tetragonal SnGa2Zn2As4Se (I-4m2), temperature: 300, mass of: Sn, mass: 72.0
functional: Boltzmann equation in PET-MAD, on a structure that the potential relaxed and DFT didn't, with Sn's mass set to 72
orientationally averaged κ_ph at T = 300 K from the BTE with a machine-learned force field and an artificial mass for one element: 13.88 W/mK
maximum directional κ_lat at T = 300 K from the phonon BTE with an ML potential and an artificial mass for one element: 15.92 W/mK
Boltzmann-transport lattice thermal conductivity κ_l along the poorest-conducting direction at 300 K from a machine-learned force field after mass substitution on one element: 9.79 W/mK
κ_lat anisotropy (max/min) at 300 K from the phonon BTE using an ML potential, with mass substitution on one element: 1.63
average κ_L at 300 K without isotope scattering (MLIP, BTE, one element's mass altered): 14.27 W/mK
mean relative phonon linewidth at 300 K (BTE, machine-learning potential, one element's mass changed): 0.82 %

hexagonal barium nickel oxide (BaNiO3) (P63/mmc), temperature: 300, mass of: Ba, mass: 40.0
functional: Boltzmann equation in PET-MAD, on a structure that the potential relaxed and DFT didn't, with Ba's mass set to 40
orientationally averaged κ_ph at T = 300 K from the BTE with a machine-learned force field and an artificial mass for one element: 14.37 W/mK
maximum directional κ_lat at T = 300 K from the phonon BTE with an ML potential and an artificial mass for one element: 34.76 W/mK
Boltzmann-transport lattice thermal conductivity κ_l along the poorest-conducting direction at 300 K from a machine-learned force field after mass substitution on one element: 4.18 W/mK
κ_lat anisotropy (max/min) at 300 K from the phonon BTE using an ML potential, with mass substitution on one element: 8.32
average κ_L at 300 K without isotope scattering (MLIP, BTE, one element's mass altered): 15.10 W/mK
mean relative phonon linewidth at 300 K (BTE, machine-learning potential, one element's mass changed): 1.46 %